| Formula | Symmetry | Functional | Result |
|---|---|---|---|
| Rb2AgYF6 | Fm-3m | r2SCAN | conventional cell volume (40 atoms) 753.2 Å³; volume per atom 18.83 Å³ |
| hexagonal ordered W₀.₂₅Mo₀.₇₅Se₂ | P6̄m2 | r2SCAN+D3(BJ) | conventional cell volume 245.8 Å³; number of atoms in the cell 12; volume per atom 20.48 Å³ |
| tetragonal Ca₂Ru₅Ga₉ intermetallic | I4/mmm | r2SCAN | conventional cell volume (32 atoms) 504.3 Å³ |
| orthorhombic ruthenium silicide Ru₂Si | Pnma | r2SCAN | conventional cell volume 155.9 Å³; number of atoms in the cell 12 |
| Ti2Rh6B | Fm-3m | PBEsol | conventional cell volume 473.8 Å³; number of formula units Z 4; volume per atom 13.16 Å³ |
| tetragonal beryllium vanadium oxide BeV₂O₆ | I4/mmm | PBEsol | conventional cell volume 816.5 Å³; number of atoms in the cell 36; volume per atom 22.68 Å³ |
| tetragonal cadmium zinc oxide CdZnO₂ | P4̄m2 | CHGNet 0.3.0 (machine-learned potential) | conventional cell volume 58.39 Å³; number of formula units Z 1; volume per atom 14.60 Å³ |
| half-Heusler LiInSn | - | r2SCAN | conventional cell volume 302.5 Å³; number of formula units Z 4 |
| hexagonal Pt₂Ga₂Sn intermetallic | P6₃/mmc | r2SCAN | conventional cell volume (Z = 2) 185.2 Å³ |
| monoclinic tin platinum sulfide SnPt₃S₈ | C2/m | r2SCAN+D3(BJ) | conventional cell volume (24 atoms) 475.7 Å³ |
| NbRh3 | Pm-3m | r2SCAN | conventional cell volume 57.80 Å³; number of formula units Z 1 |
| Hf3Ti2Si3 | P63/mcm | r2SCAN | conventional cell volume 270.6 Å³; number of formula units Z 2 |